Simulation summary

At the PET-OMAD-S (machine-learned potential) level, CaIn4Sb2 (R-3m, No. 166) shows a unit-cell volume (hexagonal axes) of 563.3 Å³ and a number of formula units Z of 3.
At the r2SCAN level, AlCaO6SiY (Pc, No. 7) shows a unit-cell volume (Z = 2) of 193.0 Å³ and a volume per atom of 9.650 Å³.
At the rVV10 level, GeS (P3m1, No. 156) shows a unit-cell volume of 48.26 Å³ and a number of atoms in the cell of 2.
At the r2SCAN level, Ag2Sc3Zn2 (C2/m, No. 12) shows a unit-cell volume (Z = 2) of 267.0 Å³.
At the PET-OMAD-S (machine-learned potential) level, Cd6Se5Te (R3, No. 146) shows a unit-cell volume (hexagonal axes) of 1047 Å³ and a number of atoms in the cell of 36.
At the MACE-MPA-0 (machine-learned potential) level, Br6CdRbSc (P312, No. 149) shows a unit-cell volume (9 atoms) of 351.0 Å³.
At the SCAN level, hcp Y shows a unit-cell volume of 66.34 Å³, a number of atoms in the cell of 2 and a volume per atom of 33.17 Å³.
At the MACE-MPA-0 (machine-learned potential) level, Ag3Al4Ti7 (P4mm, No. 99) shows a unit-cell volume (Z = 1) of 232.4 Å³.
At the r2SCAN+rVV10 level, AlBa2NdO5 (P21, No. 4) shows a unit-cell volume (18 atoms) of 296.6 Å³ and a volume per atom of 16.48 Å³.
According to SevenNet-0 (machine-learned potential), GaLiSSe (I212121, No. 24) has a unit-cell volume (Z = 4) of 356.3 Å³ and a volume per atom of 22.27 Å³.
According to optB86b-vdW, MgB2SiO6 (R-3) has a unit-cell volume (hexagonal axes) of 248.3 Å³ and a number of atoms in the cell of 30.
According to r2SCAN+rVV10, AsS4Tl5 (Cm, No. 8) has a unit-cell volume (20 atoms) of 580.6 Å³.
According to HSE06, TiWNiAl (F-43m) has a unit-cell volume of 225.8 Å³ and a number of formula units Z of 4.
According to MACE-MPA-0 (machine-learned potential), Cu3LaS3 (R-3, No. 148) has a unit-cell volume (hexagonal axes) of 802.5 Å³ and a number of atoms in the cell of 42.
At the HSEsol level, CuPS3 (C2221) shows a unit-cell volume (Z = 4) of 388.4 Å³.
At the PBEsol level, BaEr2NiO5 (Immm, No. 71) shows a unit-cell volume (18 atoms) of 234.7 Å³ and a volume per atom of 13.04 Å³.
According to r2SCAN+D3, Na2O12Se4Zn3 (C2/c, No. 15) has a unit-cell volume (Z = 4) of 1157 Å³.
At the PET-MAD-S 1.6 (machine-learned potential) level, AsKLiNaS4 (I-4, No. 82) shows a unit-cell volume (16 atoms) of 382.0 Å³.
At the PET-OMat-S (machine-learned potential) level, K3Na3Cu6As4 (Cm) shows a unit-cell volume (32 atoms) of 730.6 Å³.
At the r2SCAN level, La10Dy2Al3Sn (Pm) shows a unit-cell volume (16 atoms) of 491.2 Å³.
At the r2SCAN level, FeRh3 (Pm-3m) shows a unit-cell volume of 53.96 Å³ and a number of atoms in the cell of 4.
According to PBEsol, B2C2La (P4/mbm, No. 127) has a unit-cell volume of 113.3 Å³ and a number of atoms in the cell of 10.
According to r2SCAN, AlK4LiO4 (I222, No. 23) has a unit-cell volume of 313.6 Å³ and a number of formula units Z of 2.
At the MACE-MPA-0 (machine-learned potential) level, AsBa3H3Mg3Sb2 (R3, No. 146) shows a unit-cell volume (hexagonal axes) of 889.1 Å³, a number of formula units Z of 3 and a volume per atom of 24.70 Å³.
At the r2SCAN+rVV10 level, PbSn (F-43m, No. 216) shows a unit-cell volume of 303.2 Å³ and a number of formula units Z of 4.
According to PBE+U, Al2GdGe4Rh4 (I-42m, No. 121) has a unit-cell volume (Z = 2) of 392.7 Å³.
At the r2SCAN level, GeO6Zr2 (C2/c, No. 15) shows a unit-cell volume (Z = 4) of 396.4 Å³ and a volume per atom of 11.01 Å³.
According to PBEsol, Mg2Se4Si (Fd-3m, No. 227) has a unit-cell volume (Z = 8) of 1230 Å³ and a volume per atom of 21.97 Å³.
According to r2SCAN, Lu2Re3Si5 (P4/mnc, No. 128) has a unit-cell volume of 643.2 Å³ and a number of atoms in the cell of 40.
At the PBEsol level, HgMg2Se4Zn (Cm, No. 8) shows a unit-cell volume of 413.6 Å³, a number of formula units Z of 2 and a volume per atom of 25.85 Å³.
At the PET-MAD-S 1.6 (machine-learned potential) level, CaGaPt (P-6m2, No. 187) shows a unit-cell volume of 65.48 Å³ and a number of formula units Z of 1.
At the r2SCAN+rVV10 level, Ag2BiIO6 (P-1, No. 2) shows a unit-cell volume (20 atoms) of 276.4 Å³ and a volume per atom of 13.82 Å³.